We ran HSE on Hᵢ in zinc-blende Si₀.₅Ge₀.₅ [F4̄3m] (an ordered alloy) and found that its charge-state transition level (+1/-1) referenced to the VBM is 0.49 eV and its charge-state transition level (+1/-1) under the CBM is 0.60 eV.
When K_Ba in Cd₂Cu₂Ba₂S₅ [C2/m] is calculated with r2SCAN with HSE06 band edges (remark: further charges may be stable), the charge-state transition level (0/-1) referenced to the VBM is 0.32 eV and the charge-state transition level (0/-1) under the CBM is 1.87 eV.
We ran DD-RSH-CAM on Ge_Mg in post-perovskite MgGeO₃ [Cmcm] (remark: further charges may be stable) and found that its charge-state transition level (+2/0) referenced to the VBM is 4.01 eV and its charge-state transition level (+2/0) under the CBM is 2.23 eV.
We ran r2SCAN with HSE06 band edges on Oᵢ in huntite (CaMg₃C₄O₁₂) (remark: further charges may be stable) and found that its charge-state transition level (0/-1) referenced to the VBM is 2.37 eV, its charge-state transition level (0/-1) under the CBM is 4.67 eV, its charge-state transition level (-1/-2) referenced to the VBM is 3.25 eV and its charge-state transition level (-1/-2) under the CBM is 3.79 eV.
We ran r2SCAN with HSE06 band edges on Oᵢ in ScLiO₂ [I4₁/amd] and found that its charge-state transition level (+2/+1) referenced to the VBM is 0.43 eV, its charge-state transition level (+2/+1) under the CBM is 5.32 eV, its charge-state transition level (+1/0) referenced to the VBM is 0.89 eV, its charge-state transition level (+1/0) under the CBM is 4.86 eV, its charge-state transition level (0/-2) referenced to the VBM is 3.28 eV and its charge-state transition level (0/-2) under the CBM is 2.47 eV.
When Hᵢ in ordered GeTe₀.₂₅Se₀.₇₅ [R3m] is calculated with r2SCAN+rVV10 with HSE06 band edges (remark: further charges may be stable), the charge-state transition level (+1/-1) referenced to the VBM is 0.09 eV and the charge-state transition level (+1/-1) under the CBM is 0.28 eV.
We ran HSE on Cl_O in Li₃BO₃ [P2₁/c] (site 4e at 0.14 0.17 0.72) and found that its charge-state transition level (+1/-1) referenced to the VBM is 4.73 eV and its charge-state transition level (+1/-1) under the CBM is 2.54 eV.
When Al vacancy in Ag2AlBSe4 [I-4] is calculated with HSE, the charge-state transition level (-2/-3) referenced to the VBM is 1.34 eV and the charge-state transition level (-2/-3) under the CBM is 1.02 eV.
When Se_In in InAsSe₃ [C2/m] is calculated with r2SCAN+rVV10 with HSE06 band edges, the charge-state transition level (0/-1) referenced to the VBM is 0.35 eV and the charge-state transition level (0/-1) under the CBM is 0.53 eV.
When Y on Al's site next to a vacancy of N in wurtzite AlN [P63mc] is calculated with r²SCAN, the charge-state transition level (+3/+2) referenced to the VBM is 0.23 eV, the charge-state transition level (+2/+1) referenced to the VBM is 0.75 eV, the charge-state transition level (+1/0) referenced to the VBM is 3.15 eV, the charge-state transition level (0/-1) referenced to the VBM is 3.75 eV and the charge-state transition level (-1/-2) referenced to the VBM is 4.63 eV.
When O_N in MgNH [P6/m] (site 6j at 0.14 0.63 0) is calculated with DD-RSH-CAM, the charge-state transition level (+1/-1) referenced to the VBM is 4.23 eV and the charge-state transition level (+1/-1) under the CBM is 1.03 eV.
We ran DD-RSH-CAM on Bi on Ga's site in β-Ga2O3 [C2/m] (site 4i at 0.34 0 0.19) (remark: further charges may be stable) and found that its charge-state transition level (+2/+1) referenced to the VBM is 2.94 eV, its charge-state transition level (+2/+1) under the CBM is 2.79 eV, its charge-state transition level (+1/0) referenced to the VBM is 3.07 eV and its charge-state transition level (+1/0) under the CBM is 2.66 eV.